Computed values

PBEsol+DMFT predicts that Ni10HgAu in C2/m has a coefficient of the T-linear term in the electronic heat capacity of 234.0 mJ/(mol K²). r²SCAN predicts that Ca3SbBO3 in P63/mmc has a phonon contribution to the entropy (T = 50 K) of 13.6 J/(mol K), a phonon contribution to the entropy (T = 100 K) of 54.4 J/(mol K), a phonon contribution to the entropy (T = 200 K) of 131.2 J/(mol K), a phonon contribution to the entropy (T = 298 K) of 188.8 J/(mol K), a phonon contribution to the entropy (T = 600 K) of 306.4 J/(mol K) and a phonon contribution to the entropy (T = 1000 K) of 401.6 J/(mol K). r²SCAN predicts that Y3CuAl3Si2 in P-62m has an energy above the convex hull of 4 meV atom⁻¹, a cohesive energy of the solid of 4.72 eV/atom, a DOS at the Fermi level of 0.38 per eV per atom, an unrenormalized Sommerfeld coefficient γ0 of 8.01 mJ/(mol K²) and a density of 4.50 g/cc. PBEsol+DMFT gives ReNiPdSe6 in P312 (cell parameters taken from MnNiPdSe6) a coefficient of the T-linear term in the electronic heat capacity of 19.215 mJ/(mol K²). r²SCAN gives Zr2Mn2C3 in C2/m an energy above the convex hull of 156 meV atom⁻¹, a cohesive energy of the solid of 6.26 eV/atom, a DOS at the Fermi level of 0.31 per eV per atom, an unrenormalized Sommerfeld coefficient γ0 of 5.18 mJ/(mol K²) and a density of 6.48 g/cc. r²SCAN gives Y4RhIr2 in R-3m an energy above the convex hull of 0.0 meV atom⁻¹, a cohesive energy of the solid of 6.04 eV/atom, a DOS at the Fermi level of 0.43 per eV per atom, an unrenormalized Sommerfeld coefficient γ0 of 7.07 mJ/(mol K²), a density of 8.92 g/cc and a spin-orbit-corrected formation energy per atom of -0.853 eV/atom. PBEsol+DMFT predicts that TiRe2S4Se2 in P3m1 has a coefficient of the T-linear term in the electronic heat capacity of 12.879 mJ/(mol K²). harmonic phonons (r2SCAN+rVV10, with PBEsol+U's Born charges) predicts that MnAlCl6 in P1 has an upper bound over lower bound of the lowest forbidden phonon frequency range (DFT-r2SCAN, 1 if there is none) of 1.08, a zero-point energy (r2SCAN) of 38.8 meV atom⁻¹, a vib. entropy (298 K, r2SCAN) of 237.6 J/(mol K) and a harmonic heat capacity at 298 K by r2SCAN of 180.8 J/(mol K). r²SCAN gives FePt2Zn in I4/mmm an energy above the convex hull of 0.0 meV atom⁻¹, a cohesive energy of the solid of 4.86 eV/atom, a DOS at the Fermi level of 0.21 per eV per atom, an unrenormalized Sommerfeld coefficient γ0 of 1.96 mJ/(mol K²), a density of 15.05 g/cc and a spin-orbit-corrected formation energy per atom of -0.463 eV/atom. r2SCAN, harmonic, at constant volume predicts that Pt7Al3O6 in P-3m1 has a harmonic heat capacity at 298 K by r2SCAN of 302 J/(mol K). a learned potential, harmonic, at constant volume, without any electrons' part, on a structure that the potential relaxed and DFT didn't gives dizirconium silicide (Zr2Si) in I4/mcm a MLIP harmonic CV(298 K) of 68.1 J/(mol K). r²SCAN predicts that Ti3Ta2MoB4 in Amm2 has an energy above the convex hull of 53 meV atom⁻¹, a cohesive energy of the solid of 6.74 eV/atom, a DOS at the Fermi level of 0.53 per eV per atom, an unrenormalized Sommerfeld coefficient γ0 of 12.4 mJ/(mol K²), a density of 9.08 g/cc and a spin-orbit-corrected formation energy per atom of -0.708 eV/atom. r2SCAN+rVV10 gives Ba3OSe2 in C2/c a constant-volume heat capacity at 50 K of 75.6 J/(mol K), a constant-volume heat capacity at 100 K of 112.8 J/(mol K), a constant-volume heat capacity at 200 K of 136.2 J/(mol K), a constant-volume heat capacity at 298 K of 142.8 J/(mol K), a constant-volume heat capacity at 600 K of 147.6 J/(mol K) and a constant-volume heat capacity at 1000 K of 148.8 J/(mol K). PBEsol+DMFT predicts that IrCo2PdGa4 in R-3m has a coefficient of the T-linear term in the electronic heat capacity of 43.296 mJ/(mol K²). r²SCAN gives SrRh5Sb3 in Cmcm an energy above the convex hull of 31 meV atom⁻¹, a cohesive energy of the solid of 4.64 eV/atom, a DOS at the Fermi level of 0.47 per eV per atom, an unrenormalized Sommerfeld coefficient γ0 of 10.08 mJ/(mol K²), a density of 8.90 g/cc and a spin-orbit-corrected formation energy per atom of -0.562 eV/atom. PBEsol+DMFT gives PdNiAuIn in Pmmm (biaxial ε∥ = -2%, (001) plane) (remark: doubtful: the k-mesh, or the interpolation on it, may be too coarse) a coefficient of the T-linear term in the electronic heat capacity of 3.896 mJ/(mol K²). PBEsol+DMFT gives NbAuAl in P-6m2 (cell parameters taken from HfAuAl) a coefficient of the T-linear term in the electronic heat capacity of 5.796 mJ/(mol K²). r²SCAN predicts that ZrPd5 in C2/m has an energy above the convex hull of 18 meV atom⁻¹, a cohesive energy of the solid of 4.96 eV/atom, a DOS at the Fermi level of 0.38 per eV per atom, an unrenormalized Sommerfeld coefficient γ0 of 5.34 mJ/(mol K²) and a density of 10.99 g/cc. PBEsol+DMFT gives Co3Ge2 in R-3m a coefficient of the T-linear term in the electronic heat capacity of 25.700 mJ/(mol K²). PBEsol+DMFT gives Ir5Ni in P4/mmm (biaxial ε∥ = +1%, (110) plane) a coefficient of the T-linear term in the electronic heat capacity of 16.026 mJ/(mol K²). r2SCAN+rVV10 predicts that TaNbCSe2 in P3m1 has an energy above the convex hull of 0.0 meV atom⁻¹, a cohesive energy of the solid of 6.57 eV/atom, a DOS at the Fermi level of 0.18 per eV per atom, an unrenormalized Sommerfeld coefficient γ0 of 2.10 mJ/(mol K²), a density of 8.51 g/cc and a spin-orbit-corrected formation energy per atom of -0.922 eV/atom. r²SCAN gives Cu4Au5Al in P4/mmm an energy above the convex hull of 20 meV atom⁻¹, a cohesive energy of the solid of 3.75 eV/atom, a DOS at the Fermi level of 0.28 per eV per atom, an unrenormalized Sommerfeld coefficient γ0 of 6.6 mJ/(mol K²), a density of 14.23 g/cc and a spin-orbit-corrected formation energy per atom of -0.133 eV/atom. r²SCAN predicts that La2Ag3Al5 in P-4m2 has an energy above the convex hull of 87 meV atom⁻¹, a cohesive energy of the solid of 3.79 eV/atom, a DOS at the Fermi level of 0.54 per eV per atom, an unrenormalized Sommerfeld coefficient γ0 of 12.8 mJ/(mol K²) and a density of 5.67 g/cc. r²SCAN predicts that Ir2VTe6 in C2/m has an energy above the convex hull of 31 meV atom⁻¹, a cohesive energy of the solid of 4.00 eV/atom, a DOS at the Fermi level of 0.24 per eV per atom, an unrenormalized Sommerfeld coefficient γ0 of 5.04 mJ/(mol K²), a density of 8.85 g/cc and a spin-orbit-corrected formation energy per atom of -0.366 eV/atom.